Calculated properties

| Crystal | Theory | Shortest interfacial contact distance [angstrom] | Dipole-induced potential shift at the interface [eV] |
|---|---|---|---|
| Pm-3m LaZn(110) on P21/c Ca3WO6(001) | r²SCAN+rVV10 | 2.22 | 0.29 |